{"compound": "CuZr2O5", "space_group": "P-1", "method": "r2SCAN", "largest local moment [μB]": 0.60, "J_s [T]": 0.00, "energy of the lowest non-ferromagnetic order relative to the ferromagnetic state [meV per magnetic atom]": -64}
{"compound": "NaNO", "space_group": "P21/c", "method": "r2SCAN", "electron Fröhlich coupling constant": 13.8, "α_h": 11.8, "mean longitudinal optical phonon energy [meV]": 41}
{"compound": "C14 Co2Mg", "method": "r2SCAN", "unscreened intraband plasma energy [eV]": 6.02, "lowest plasmon excitation energy [eV]": 13.02, "−ε′/ε″ (633 nm)": 0.54, "solar-weighted absorptance of an optically thick sample [%]": 29, "visible transmittance T_vis at a film thickness of 10 nm [%]": 24, "bandwidth of hyperbolic dispersion [eV]": 0.00}
{"compound": "BiAlMg6", "space_group": "Amm2", "method": "r2SCAN", "L*": 92, "a* value": -1, "CIE b*": -1, "colour coordinate C* (CIELAB)": 1}
{"compound": "AlPt2Sr", "space_group": "Pnma", "method": "r2SCAN", "real part of the dielectric function at 633 nm": -1.8, "imaginary permittivity ε″ at 633 nm": 19}
{"compound": "Ca3AuGe3", "space_group": "C2/m", "method": "r2SCAN", "atomic volume [A^3/atom]": 23.2}
{"compound": "FeSn", "space_group": "P6/mmm", "method": "TM", "remark": "doubtful: it includes the strain energy of another functional's geometry", "E_f [eV per atom]": -0.12}
{"compound": "NiV2P3O12", "space_group": "P-1", "method": "r²SCAN+U", "density-of-states mass of conduction electrons [mₑ]": 6.2, "effective density of states for electrons at T = 300 K [cm^-3]": 3.9e+20, "splitting between the lowest CB and the next like-spin CB [eV]": 0.00, "energy of the opposite-spin conduction band minimum above the CBM [eV]": 1.05, "effective mass of holes [mₑ]": 6.2, "hole DOS effective mass [mₑ]": 4.3}